Calculated properties

Crystal  Space group  Theory  Calculated electronic band gap [eV]
Cd31SnSe24S8  Cm  HSEsol  1.50